{"compound": "YCoNi2Ga4", "space_group": "R-3m", "method": "DFT (r2SCAN)", "mean Bader effective charge QB of Y [e]": 1.66, "mean Bader effective charge QB of Co [e]": -0.21, "mean Bader effective charge QB of Ni [e]": -0.54, "mean Bader effective charge QB of Ga [e]": -0.09}
{"compound": "CoRuGaAl", "space_group": "F-43m", "method": "DFT (r2SCAN)", "mean Bader effective charge QB of Co [e]": -0.64, "mean Bader effective charge QB of Ru [e]": -1.77, "mean Bader effective charge QB of Ga [e]": 0.40, "mean Bader effective charge QB of Al [e]": 2.01}
{"compound": "Ga3SSe", "space_group": "#10", "method": "optB88-vdW", "mean density of states in a window of roughly ±0.2 eV centred on EF [states/eV per atom]": 0.264}
{"compound": "GeIn3PtRhY3", "space_group": "#174", "method": "DFT (r2SCAN)", "ε2^inter(3 eV)": 14, "ε2^inter(5 eV)": 8.1}
{"compound": "B2Al3P2As3", "space_group": "R3m", "method": "DFT (PBEsol)", "remark": "without LO-TO splitting", "highest optical phonon frequency at Γ [cm-1]": 733}
{"compound": "strontium cobalt fluoride SrCo2F6", "space_group": "#162", "method": "r2SCAN+U", "C11 [GPa]": 114, "C12 [GPa]": 66.9, "C13 [GPa]": 61.7, "C33 [GPa]": 82.8, "C44 [GPa]": 39.5, "C15 [GPa]": 11.1}
{"compound": "F4O2Rb2Te", "space_group": "#87", "system": "[001] axis strained uniaxially by -1.6%", "method": "DFT (r2SCAN)", "atomic volume [Å³ per atom]": 19}
{"compound": "P-43n Ag3PO4(110) on F-43m CdS(110)", "method": "r2SCAN+rVV10 with HSE06 band edges", "valence band offset ΔEv (positive if lower in CdS) [eV]": 0.32, "conduction band offset ΔEc (positive if lower in CdS) [eV]": -0.02}
{"compound": "NaCdAlF6", "space_group": "Pnma", "method": "DFT (r2SCAN)", "C44 [GPa]": 25.9, "C55 [GPa]": 29.0, "C66 [GPa]": 27.0}
{"compound": "AlRhF6", "space_group": "R-3", "system": "+3% uniaxial strain along [1-100]", "method": "DFT (r2SCAN)", "unit cell dimension c [angstrom]": 12.96, "ρ [g/cm^3]": 4.460, "⟨dNN⟩ [angstrom]": 1.830, "d_min(F–first shell) [angstrom]": 1.804, "longest F–neighbour distance in the first coordination sphere [angstrom]": 1.985, "strain averaged over the two transverse directions [%]": -0.424}
{"compound": "wurtzite GaN", "space_group": "#186", "system": "scandium–phosphorus defect pair (ScGa–PN)", "method": "DFT (r2SCAN)", "remark": "P_N–Sc_Ga(+6) can rearrange into a lower defect; P_N–Sc_Ga(+6) may not be converged", "(+1/+6) transition level above the valence band [eV]": -0.56}
{"compound": "BeZnGe2As4", "space_group": "I-42m", "method": "r2SCAN + spin-orbit coupling", "remark": "The undoped crystal's own electrons and holes change the coefficient by 10 μV/K or more up to 10¹⁹ per cm³ at 300 K, up to 10²⁰ at 600 K and up to 10²⁰ at 900 K, and the second set's often at heavier doping and lower temperature too. Those values, of which some even have their sign reversed, hang on the gap, and on giving electrons and holes the same relaxation time. r2SCAN can close a real gap. HSE06 gives these bands a gap of 0.37 eV", "intrinsic Seebeck coefficient along the a axis at 300 K [μV K⁻¹]": -65, "intrinsic Seebeck coefficient along the a axis at 600 K [μV K⁻¹]": -59, "intrinsic Seebeck coefficient along the a axis at 900 K [μV K⁻¹]": -55, "intrinsic Seebeck coefficient along the c axis at 300 K [μV K⁻¹]": -86, "intrinsic Seebeck coefficient along the c axis at 600 K [μV K⁻¹]": -56, "intrinsic Seebeck coefficient along the c axis at 900 K [μV K⁻¹]": -36}
{"compound": "pseudowollastonite-type BaGeO3", "space_group": "C2/c", "method": "DFT (r2SCAN)", "E_f [eV per atom]": -2.5}
{"compound": "Mg2Mo3O8", "space_group": "P63mc", "system": "electrons", "method": "HSE06 + spin-orbit coupling", "remark": "The electrons are so heavy that they may hop rather than move in bands, which the calculation assumes", "maximum power factor per unit relaxation time (PF/τ) at 300 K [×10¹⁰ W/(m K² s)]": 17, "maximum power factor per unit relaxation time (PF/τ) at 600 K [×10¹⁰ W/(m K² s)]": 15, "maximum power factor per unit relaxation time (PF/τ) at 900 K [×10¹⁰ W/(m K² s)]": 13}
{"compound": "C12H20N4O12P4", "space_group": "#2", "method": "r2SCAN+rVV10", "Pugh ratio (K/G)": 2.72, "P-wave velocity VP [km/s]": 4.35, "shear sound velocity [km/s]": 2.16, "Debye sound velocity vD [km/s]": 2.42, "characteristic Debye temperature Θ [K]": 341, "κ_min [W/m·K]": 1.1}
{"compound": "scandium gallium carbide Sc3GaC", "space_group": "#221", "system": "(111) surface plane, C termination above Sc3Ga", "method": "DFT (r2SCAN)", "work function [eV]": 4.7}